| crystal | space group | theory | result |
|---|---|---|---|
| Ti5B6 | Cmmm | r²SCAN | bare plasma frequency ωpl 3.86 eV; Fermi-surface rms average of vF 4.06 ×10⁵ m/s; product of resistivity and mean free path 13.7 ×10⁻¹⁶ Ω m²; lowest Drude plasma frequency 2.63 eV; maximum plasma energy ħω_p 5.41 eV; best-axis ρλ 7.08 ×10⁻¹⁶ Ω m² |
| La3CI5 | P-1 | r2SCAN+rVV10 shifted to the HSE06 gap | computed absorption onset energy minus bandgap 0.14 eV; photon energy at which the direct absorption coefficient reaches 10 μm⁻¹ 1.23 eV; direct optical absorption coefficient α at λ = 589 nm 16 per μm; ideal solar conversion efficiency of a 0.5 micron thick PV cell without phonon-assisted absorption 15.2 % |